First-principles data

* Bi3Nd5 (#193): r2SCAN+rVV10 Drude plasma frequency 2.68 eV, Fermi velocity v_F (rms) 3.25 ×10⁵ m/s, bulk resistivity × electron mean free path 24.6 ×10⁻¹⁶ Ω m², plasma frequency along the direction where it is lowest 2.02 eV, maximum Drude plasma frequency 3.67 eV, best-axis ρλ 13.8 ×10⁻¹⁶ Ω m²
* AlCaSr2 (#123): r²SCAN Drude plasma frequency 3.34 eV, Fermi velocity v_F (rms) 4.57 ×10⁵ m/s, bulk resistivity × electron mean free path 22.3 ×10⁻¹⁶ Ω m², plasma frequency along the direction where it is lowest 3.23 eV, maximum Drude plasma frequency 3.54 eV, best-axis ρλ 19.4 ×10⁻¹⁶ Ω m²
* Ti5C4O (#166): r²SCAN Drude plasma frequency 3.76 eV, Fermi velocity v_F (rms) 3.52 ×10⁵ m/s, bulk resistivity × electron mean free path 13.2 ×10⁻¹⁶ Ω m², plasma frequency along the direction where it is lowest 3.53 eV, maximum Drude plasma frequency 4.20 eV, best-axis ρλ 9.71 ×10⁻¹⁶ Ω m²
* AgPd4Te (#11): r²SCAN Drude plasma frequency 3.54 eV, Fermi velocity v_F (rms) 4.19 ×10⁵ m/s, bulk resistivity × electron mean free path 17.6 ×10⁻¹⁶ Ω m², plasma frequency along the direction where it is lowest 2.98 eV, maximum Drude plasma frequency 3.84 eV, best-axis ρλ 14.9 ×10⁻¹⁶ Ω m²
* YPd3Au3 (R-3): r²SCAN Drude plasma frequency 3.50 eV, Fermi velocity v_F (rms) 4.69 ×10⁵ m/s, bulk resistivity × electron mean free path 20.0 ×10⁻¹⁶ Ω m², plasma frequency along the direction where it is lowest 3.49 eV, maximum Drude plasma frequency 3.50 eV, best-axis ρλ 19.8 ×10⁻¹⁶ Ω m²
* Pt2IrFe2 (#71): r²SCAN Drude plasma frequency 4.44 eV, Fermi velocity v_F (rms) 4.19 ×10⁵ m/s, bulk resistivity × electron mean free path 11.4 ×10⁻¹⁶ Ω m², plasma frequency along the direction where it is lowest 1.78 eV, maximum Drude plasma frequency 6.32 eV, best-axis ρλ 5.87 ×10⁻¹⁶ Ω m²
* NbCoNi4 (F-43m): r²SCAN Drude plasma frequency 2.26 eV, Fermi velocity v_F (rms) 2.50 ×10⁵ m/s, bulk resistivity × electron mean free path 25.9 ×10⁻¹⁶ Ω m², spin polarisation of the current 37 %
* Al3AgSc4 (#123): r²SCAN Drude plasma frequency 3.07 eV, Fermi velocity v_F (rms) 3.05 ×10⁵ m/s, bulk resistivity × electron mean free path 19.0 ×10⁻¹⁶ Ω m², plasma frequency along the direction where it is lowest 2.60 eV, maximum Drude plasma frequency 3.29 eV, best-axis ρλ 16.1 ×10⁻¹⁶ Ω m²
* SnGa5In5 (#187): r²SCAN Drude plasma frequency 6.68 eV, Fermi velocity v_F (rms) 9.55 ×10⁵ m/s, bulk resistivity × electron mean free path 11.4 ×10⁻¹⁶ Ω m², plasma frequency along the direction where it is lowest 6.47 eV, maximum Drude plasma frequency 6.78 eV, best-axis ρλ 11.3 ×10⁻¹⁶ Ω m²
* Pt7Ni5 (#6): r²SCAN Drude plasma frequency 4.85 eV, Fermi velocity v_F (rms) 3.99 ×10⁵ m/s, bulk resistivity × electron mean free path 10.1 ×10⁻¹⁶ Ω m², plasma frequency along the direction where it is lowest 3.91 eV, maximum Drude plasma frequency 6.15 eV, best-axis ρλ 6.52 ×10⁻¹⁶ Ω m²
* Sn4Cu3NiCa2 (#115): r²SCAN Drude plasma frequency 5.25 eV, Fermi velocity v_F (rms) 7.14 ×10⁵ m/s, bulk resistivity × electron mean free path 13.3 ×10⁻¹⁶ Ω m², plasma frequency along the direction where it is lowest 3.52 eV, maximum Drude plasma frequency 5.93 eV, best-axis ρλ 10.6 ×10⁻¹⁶ Ω m²
* Ba2MgIr4Ge4 (Cmcm): r²SCAN Drude plasma frequency 2.21 eV, Fermi velocity v_F (rms) 3.15 ×10⁵ m/s, bulk resistivity × electron mean free path 34.3 ×10⁻¹⁶ Ω m², plasma frequency along the direction where it is lowest 0.86 eV, maximum Drude plasma frequency 2.73 eV, best-axis ρλ 23.8 ×10⁻¹⁶ Ω m²
* MoHfC2 (#160): r²SCAN Drude plasma frequency 0.92 eV, Fermi velocity v_F (rms) 3.87 ×10⁵ m/s, bulk resistivity × electron mean free path 312 ×10⁻¹⁶ Ω m², plasma frequency along the direction where it is lowest 0.30 eV, maximum Drude plasma frequency 1.11 eV, best-axis ρλ 228 ×10⁻¹⁶ Ω m²
* Zr2CSb (R-3m): r²SCAN Drude plasma frequency 4.79 eV, Fermi velocity v_F (rms) 5.62 ×10⁵ m/s, bulk resistivity × electron mean free path 12.5 ×10⁻¹⁶ Ω m², plasma frequency along the direction where it is lowest 3.12 eV, maximum Drude plasma frequency 5.43 eV, best-axis ρλ 9.94 ×10⁻¹⁶ Ω m²
* RhNi8Co4 (#12): r²SCAN Drude plasma frequency 5.16 eV, Fermi velocity v_F (rms) 3.63 ×10⁵ m/s, bulk resistivity × electron mean free path 9.92 ×10⁻¹⁶ Ω m², plasma frequency along the direction where it is lowest 4.94 eV, maximum Drude plasma frequency 5.46 eV, best-axis ρλ 8.95 ×10⁻¹⁶ Ω m²
* In2Zr3Sc3 (#47): r²SCAN Drude plasma frequency 2.16 eV, Fermi velocity v_F (rms) 2.38 ×10⁵ m/s, bulk resistivity × electron mean free path 27.5 ×10⁻¹⁶ Ω m², plasma frequency along the direction where it is lowest 1.69 eV, maximum Drude plasma frequency 2.41 eV, best-axis ρλ 21.9 ×10⁻¹⁶ Ω m²